Computed values

MoZnN₂ [P6₃mc], (101̄0)-oriented surface
functional: DFT-r2SCAN
remark: on (10−10), next to Mo
final-state energy for H₂ dissociation onto adjacent sites (r2SCAN): -1.90 eV